Crystal  Symmetry  Theory  Molar heat capacity at constant volume at 50 K [J/(mol K)]  Molar heat capacity at constant volume at 100 K [J/(mol K)]  Molar heat capacity at constant volume at 200 K [J/(mol K)]  Molar heat capacity at constant volume at 298 K [J/(mol K)]  Molar heat capacity at constant volume at 600 K [J/(mol K)]  Molar heat capacity at constant volume at 1000 K [J/(mol K)]
Ca2Cr2O7  C2/m, no. 12  r2SCAN+U  40  99  173  210  252  266
Mn2As  P4/nmm, no. 129  r²SCAN  21.6  49.2  66.6  70.8  73.8  74.4
Rb2YBiSe4  P2/m, no. 10  r2SCAN+rVV10  99.2  160.8  188.8  194.4  198.4  199.2
Zn2Mo3O8  P6_3mc, no. 186  r2SCAN+U  25  83  183  239  298  315
HfPdGa  P-62c, no. 190  r²SCAN  27.0  54.0  68.4  71.7  74.1  74.7
Mn3OF5  C2/m, no. 12  r2SCAN+U  32.4  92.7  163.8  191.7  215.1  221.4
CaSi2B2O8  Pnma  r²SCAN  16  57  130  183  268  302
CaAg  Cmcm, no. 63  r²SCAN  24.0  40.0  47.0  48.6  49.6  49.8
CuBe2GaSe4  I-42m  r²SCAN  46.4  101.6  154.4  175.2  192.8  196.8
SrTe3O8  P4_2/m, no. 84  r²SCAN  42  98  184  230  278  292
PtSnSe  P2_13, no. 198  r²SCAN  23.7  51.3  67.5  71.4  74.1  74.4
PdGaCrO6  P42nm  r²SCAN  11.7  50.4  119.7  161.1  204.3  216.9